First-principles data

1. L12 Zr₃Al: MS2 G_iso 58.5 GPa, Young's modulus of a randomly oriented polycrystal 148 GPa, orientation-averaged Poisson's ratio 0.262, elastic stiffness constant C11 154 GPa, elastic stiffness constant C12 78.4 GPa, elastic stiffness constant C13 78.4 GPa; vs lab value: Young's modulus = 135 GPa (L1_2)
2. beta-ZrSi (space group Cmcm), +3% biaxial strain in the (010) plane, other dimensions held: MACE-MPA-0 (machine-learned potential) lowest Γ-point phonon frequency excluding acoustic modes (imaginary reported as negative) 112.8 cm-1
3. K2 O12 P4 Pb1 (space group I4̄, No. 82), mobile holes (h⁺): HSE06 + spin-orbit coupling thermopower at 900 K for a doping level of 1e+18 cm⁻³ 702 μV/K, thermopower at 900 K for a doping level of 1e+19 cm⁻³ 504 μV/K, thermopower at 900 K for a doping level of 1e+20 cm⁻³ 308 μV/K, thermopower at 900 K for a doping level of 1e+21 cm⁻³ 126 μV/K
4. K3PmY2Te6 (space group C2/m): r2SCAN+rVV10 (remark: 4f levels left out) E above hull 1 meV atom⁻¹, density 4.71 g/cm³, formation enthalpy with spin-orbit coupling -1.655 eV atom⁻¹
5. Co2 La2 Mg1 (space group Cmmm, No. 65), spins ferromagnetic: optB88-vdW mean density of states in a window of roughly ±0.4 eV centred on EF 1.147 states/eV per atom, spin polarisation near the Fermi level -21.57 %, maximum local spin moment 0.745 μB
6. Fe1 W3 (space group P4/mmm, No. 123): r2SCAN (remark: the magnetic order is undecided) largest site-resolved magnetic moment 2.71 μB, magnetisation μ0M 0.51 T, Fermi-level spin polarization magnitude 2 %
7. RbAgMnSe2 (space group Cmme): r2SCAN+rVV10 conduction-band effective mass along a 0.56 m0, electron effective mass along the b axis 0.58 m0, electron effective mass along c 0.63 m0
8. potassium sulphide (space group Fm3̄m, No. 225): r2SCAN+rVV10 ΔEf -1.27 eV atom⁻¹; vs lab value: formation enthalpy = -91 kcal/mol (298 K)
9. K1 O8 P3 (space group P3̄, No. 147): r2SCAN nearest-neighbour bond length d(P–O) 1.48 Å, nearest-neighbour bond length d(K–O) 2.86 Å
10. Al3 Ga2 P8 Sc3 (space group Cmm2, No. 35), +1.6% biaxial strain in the (001) plane: HSE06 calculated min. direct gap 1.800 eV
11. Ag1 Pd1 Y2 (space group P4/mmm, No. 123), -2% biaxial strain in the (110) plane: r2SCAN out-of-plane strain ε⊥ for the (110) orientation 2.077 %
12. Al5 Ir6 Nb1 (space group Immm, No. 71): r2SCAN optical absorption per unit volume of a small spherical particle in water between 400 and 700 nm 12 μm²/μm³, optical absorption per unit volume of a small spherical particle in water between 700 and 1350 nm 4.0 μm²/μm³
13. B1 C2 Ta3 (space group Cmcm, No. 63): r2SCAN K0 317 GPa
14. Cl1 H2 I1 O2 Sr2 (space group P3m1, No. 156): r2SCAN r2SCAN gap without SOC 3.84 eV
15. Rh3 Sr2 (space group Cmce, No. 64): r2SCAN lightness (L*) 79, a* coordinate in CIELAB color space -1, color parameter b* 1, C* (CIELAB color) 2
16. CaF₂/Si (111): r2SCAN+rVV10 (remark: an idealized interface; not checked against measurements) high-frequency (clamped-ion) inverse interface capacitance 5.9 m²/F, interface contribution to EOT (frozen ions) 2.0 Å
17. In1 Rh3 Zr2 (space group P3̄m1, No. 164): r2SCAN nearest-neighbour bond length d(Zr–Rh) 2.74 Å, nearest-neighbour bond length d(Rh–In) 2.78 Å
18. a-Al₀.₆₈Hf₀.₁₉Si₀.₁₃O₁.₆₆: r2SCAN+rVV10 (remark: a learned potential made the glass; this method failed its lab check; its conductivities tend to be low) Allen–Feldman (AF) thermal conductivity at T = 300 K 1.01 W/m-K, thermal diffusivity a (T = 300 K) 0.434 mm²/s
19. Al1 Ni1 Pb1 (space group F4̄3m, No. 216): MACE-MPA-0 (machine-learned potential) Voigt–Reuss–Hill shear modulus 30.38 GPa, Hill Young's modulus EH 79.95 GPa, elastic stiffness constant C11 120.2 GPa, elastic stiffness constant C12 48.35 GPa, elastic stiffness constant C44 27.17 GPa, Poisson's ratio (Voigt–Reuss–Hill average) 0.316
20. B1 Mo1 Re1 (space group Fmmm, No. 69): r2SCAN density 13.77 g/cm³, decomposition energy (negative if stable) 53 meV atom⁻¹, cohesive energy 6.76 eV atom⁻¹, N(EF) 0.56 per eV per atom
21. c-indium(III) oxide, Cl_O: HSE06 (remark: further charges may be stable) (+1/0) thermodynamic transition level above the valence band edge 2.57 eV, (+1/0) thermodynamic transition level below the conduction band edge 0.03 eV
22. La1 Mn1 N3 (space group Cmcm, No. 63): r2SCAN ΔEf -0.78 eV atom⁻¹
23. La1 Sr3 Te4 (space group Cmmm, No. 65): r2SCAN+rVV10 shear modulus 24.9 GPa, Young's modulus 62.4 GPa, transverse contraction ratio 0.25, density 5.28 g/cm³, bulk modulus of elasticity 42.1 GPa, universal elastic anisotropy index 1.7
24. Co5 Cu1 Ti4 (space group P4/mmm, No. 123), (110) facet, 8.4 Å film: r2SCAN+rVV10 workfunction 4.49 eV